DFT results

HSE06 gives Sn_Hf–Sn_Hf in monoclinic hafnium(IV) oxide (remark: some electrons of Sn_Hf–Sn_Hf(-4) may be the host's own; the host may rearrange around Sn_Hf–Sn_Hf(-4)) a binding energy (positive if they attract) (Fermi level at the conduction band's bottom) of -0.53 eV.